DFT results

[r2SCAN+U] PdCrF6 (P-1), at 300 K: lattice thermal conductivity within one 100 nm grain (a) = 6.9 W/(m K), lattice thermal conductivity within one 100 nm grain (b) = 5.7 W/(m K), lattice thermal conductivity within one 100 nm grain (c) = 8.8 W/(m K)